First-principles data

Q: What does SevenNet-l3i5 (machine-learned potential) give for LaYSbO4I (space group #139)?
A: The K_0 is 55 GPa.

Task: estimate the r2SCAN+U result for manganese(II) metaphosphate (space group #15).
Answer: K_0 77 GPa